First-principles data

According to r2SCAN+rVV10, Bi$_2$CaTe$_4$ in R$\bar{3}$m (at 300 K) has a frequency ω at which the normalized cumulative κ$_L$ of 100 nm grains reaches 50% of 38 cm⁻¹ and a frequency ω at which the normalized cumulative κ$_L$ of 100 nm grains reaches 90% of 87 cm⁻¹.
According to r2SCAN+U, BiMnO(AsO4) in P-1 (at 600 K) has a frequency ω at which the normalized cumulative κ$_L$ of 100 nm grains reaches 50% of 45 cm⁻¹ and a frequency ω at which the normalized cumulative κ$_L$ of 100 nm grains reaches 90% of 225 cm⁻¹.
At the r²SCAN level, Zr$_3$Ge in P4$_2$/n (at 600 K) shows a frequency ω at which the normalized cumulative κ$_L$ of 100 nm grains reaches 50% of 62 cm⁻¹ and a frequency ω at which the normalized cumulative κ$_L$ of 100 nm grains reaches 90% of 147 cm⁻¹.
At the r2SCAN+rVV10 level, Mg(AsF6)2 in P-1 (at 300 K) shows a frequency ω at which the normalized cumulative κ$_L$ of 100 nm grains reaches 50% of 55 cm⁻¹ and a frequency ω at which the normalized cumulative κ$_L$ of 100 nm grains reaches 90% of 248 cm⁻¹.
According to r²SCAN, NiYSb in F$\bar{4}$3m (at 600 K) has a frequency ω at which the normalized cumulative κ$_L$ of 100 nm grains reaches 50% of 101 cm⁻¹ and a frequency ω at which the normalized cumulative κ$_L$ of 100 nm grains reaches 90% of 144 cm⁻¹.
According to r²SCAN, LaPS in Pnma (at 600 K) has a frequency ω at which the normalized cumulative κ$_L$ of 100 nm grains reaches 50% of 86 cm⁻¹ and a frequency ω at which the normalized cumulative κ$_L$ of 100 nm grains reaches 90% of 230 cm⁻¹.
According to r2SCAN+U, Au$_2$NiF$_8$ in P2$_1$/c (at 600 K) has a frequency ω at which the normalized cumulative κ$_L$ of 100 nm grains reaches 50% of 39 cm⁻¹ and a frequency ω at which the normalized cumulative κ$_L$ of 100 nm grains reaches 90% of 159 cm⁻¹.
At the r²SCAN level, Zn$_4$KAsP$_2$ in R$\bar{3}$m (at 300 K) shows a frequency ω at which the normalized cumulative κ$_L$ of 100 nm grains reaches 50% of 67 cm⁻¹ and a frequency ω at which the normalized cumulative κ$_L$ of 100 nm grains reaches 90% of 153 cm⁻¹.
According to r²SCAN, SnCuLa$_3$S$_7$ in P6$_3$ (at 300 K) has a frequency ω at which the normalized cumulative κ$_L$ of 100 nm grains reaches 50% of 40 cm⁻¹ and a frequency ω at which the normalized cumulative κ$_L$ of 100 nm grains reaches 90% of 97 cm⁻¹.
According to r2SCAN+U, ZnVSiO5 in P-1 (at 300 K) has a frequency ω at which the normalized cumulative κ$_L$ of 100 nm grains reaches 50% of 112 cm⁻¹ and a frequency ω at which the normalized cumulative κ$_L$ of 100 nm grains reaches 90% of 365 cm⁻¹.
According to r²SCAN, BiMgIrO6 in P-31c (at 300 K) has a frequency ω at which the normalized cumulative κ$_L$ of 100 nm grains reaches 50% of 84 cm⁻¹ and a frequency ω at which the normalized cumulative κ$_L$ of 100 nm grains reaches 90% of 194 cm⁻¹.
According to r²SCAN, La$_3$BO$_3$S$_3$ in P$\bar{1}$ (at 600 K) has a frequency ω at which the normalized cumulative κ$_L$ of 100 nm grains reaches 50% of 52 cm⁻¹ and a frequency ω at which the normalized cumulative κ$_L$ of 100 nm grains reaches 90% of 133 cm⁻¹.
At the r²SCAN level, CdK$_6$O$_4$ in P6$_3$mc (at 300 K) shows a frequency ω at which the normalized cumulative κ$_L$ of 100 nm grains reaches 50% of 41 cm⁻¹ and a frequency ω at which the normalized cumulative κ$_L$ of 100 nm grains reaches 90% of 130 cm⁻¹.
At the r2SCAN+U level, SnIn$_2$CoO$_6$ in R3 (at 600 K) shows a frequency ω at which the normalized cumulative κ$_L$ of 100 nm grains reaches 50% of 75 cm⁻¹ and a frequency ω at which the normalized cumulative κ$_L$ of 100 nm grains reaches 90% of 191 cm⁻¹.
At the r2SCAN+rVV10 level, CsTbCdTe3 in Cmcm (at 300 K) shows a frequency ω at which the normalized cumulative κ$_L$ of 100 nm grains reaches 50% of 33 cm⁻¹ and a frequency ω at which the normalized cumulative κ$_L$ of 100 nm grains reaches 90% of 86 cm⁻¹.
According to r2SCAN+rVV10, Sn$_3$SeS$_3$ in P2$_1$/m (at 300 K) has a frequency ω at which the normalized cumulative κ$_L$ of 100 nm grains reaches 50% of 47 cm⁻¹ and a frequency ω at which the normalized cumulative κ$_L$ of 100 nm grains reaches 90% of 152 cm⁻¹.
According to r²SCAN, CaTi(BO3)2 in R-3 (at 300 K) has a frequency ω at which the normalized cumulative κ$_L$ of 100 nm grains reaches 50% of 120 cm⁻¹ and a frequency ω at which the normalized cumulative κ$_L$ of 100 nm grains reaches 90% of 260 cm⁻¹.
According to r²SCAN, PtCuBa$_3$O$_6$ in C2/c (at 300 K) has a frequency ω at which the normalized cumulative κ$_L$ of 100 nm grains reaches 50% of 62 cm⁻¹ and a frequency ω at which the normalized cumulative κ$_L$ of 100 nm grains reaches 90% of 179 cm⁻¹.
According to r2SCAN+rVV10, PtSe2O5 in C2/c (at 600 K) has a frequency ω at which the normalized cumulative κ$_L$ of 100 nm grains reaches 50% of 44 cm⁻¹ and a frequency ω at which the normalized cumulative κ$_L$ of 100 nm grains reaches 90% of 216 cm⁻¹.
According to r²SCAN, BaKB$_5$O$_9$ in P2$_1$/c (at 300 K) has a frequency ω at which the normalized cumulative κ$_L$ of 100 nm grains reaches 50% of 62 cm⁻¹ and a frequency ω at which the normalized cumulative κ$_L$ of 100 nm grains reaches 90% of 581 cm⁻¹.
According to r²SCAN, Y$_3$Ba$_2$Si$_2$O$_8$F$_5$ in Pba2 (at 300 K) has a frequency ω at which the normalized cumulative κ$_L$ of 100 nm grains reaches 50% of 45 cm⁻¹ and a frequency ω at which the normalized cumulative κ$_L$ of 100 nm grains reaches 90% of 308 cm⁻¹.
According to r2SCAN+rVV10, As$_2$S$_5$ in C2/c (at 300 K) has a frequency ω at which the normalized cumulative κ$_L$ of 100 nm grains reaches 50% of 59 cm⁻¹ and a frequency ω at which the normalized cumulative κ$_L$ of 100 nm grains reaches 90% of 189 cm⁻¹.
At the r2SCAN+U level, Ba$_2$VB$_2$O$_6$ in C2/m (at 600 K) shows a frequency ω at which the normalized cumulative κ$_L$ of 100 nm grains reaches 50% of 77 cm⁻¹ and a frequency ω at which the normalized cumulative κ$_L$ of 100 nm grains reaches 90% of 259 cm⁻¹.
According to r2SCAN+rVV10, Zn$_2$P$_2$S$_6$ in C2/m (at 300 K) has a frequency ω at which the normalized cumulative κ$_L$ of 100 nm grains reaches 50% of 42 cm⁻¹ and a frequency ω at which the normalized cumulative κ$_L$ of 100 nm grains reaches 90% of 147 cm⁻¹.